{"formula": "orthorhombic Na4AuTl", "sg": "#69", "xc": "DFT (r2SCAN)", "electronic DOS at the Fermi energy [per eV per atom]": 0.30}